Computed values

Calculations on beta-hafnium molybdate (No. 15) with BSE on r²SCAN yield a linear dichroism of the O K edge of 2.30 Mb and a depth of the O K edge's first peak under the conduction band by the Bethe-Salpeter equation of 1.8 eV.